According to r²SCAN+rVV10 with HSE06 band edges, Pm-3m TiTc(100) on I41/amd HfSiO4(110) (remark: this method failed a lab check: a barrier's change between two metals on one substrate) has a Schottky barrier Φ$_{n}$ of 2.15 eV and a Schottky barrier Φ$_{p}$ of 5.14 eV. At the r²SCAN+rVV10 with HSE06 band edges level, La$_{2}$SiO$_{5}$(100) contacted by NbGe$_{2}$(10-10) (remark: this method failed a lab check: a barrier's change between two metals on one substrate) shows a Schottky barrier Φ$_{n}$ of 2.18 eV and a Schottky barrier Φ$_{p}$ of 4.06 eV. At the r²SCAN with HSE06 band edges level, Mo$_{3}$Ge on top of O-terminated diamond(110) (remark: this method failed its lab check) shows a Schottky barrier Φ$_{n}$ of 3.29 eV and a Schottky barrier Φ$_{p}$ of 2.01 eV. At the r²SCAN with HSE06 band edges level, ErSi on SiGe(110) (remark: 4f levels left out) shows a Schottky barrier Φ$_{n}$ of 0.70 eV and a Schottky barrier Φ$_{p}$ of 0.33 eV. At the r²SCAN+rVV10 with HSE06 band edges level, Sb(0001) on ZrSiO4(101) (zircon structure) shows a Schottky barrier Φ$_{n}$ of 3.77 eV. According to r²SCAN with HSE06 band edges, BePd on top of GaN(10-10) (remark: this method failed its lab check) has a Schottky barrier Φ$_{n}$ of 1.13 eV and a Schottky barrier Φ$_{p}$ of 2.02 eV. According to r²SCAN+rVV10 with HSE06 band edges, Pm-3m YAg(110) on P42/mnm MgSb2O6(001) (remark: this method failed a lab check: a barrier's change between two metals on one substrate) has a Schottky barrier Φ$_{n}$ of 0.18 eV and a Schottky barrier Φ$_{p}$ of 3.09 eV. At the r²SCAN with HSE06 band edges level, CrB$_{2}$ on top of H-terminated diamond(001) (remark: this method failed its lab check) shows a Schottky barrier Φ$_{n}$ of 5.00 eV and a Schottky barrier Φ$_{p}$ of 0.30 eV.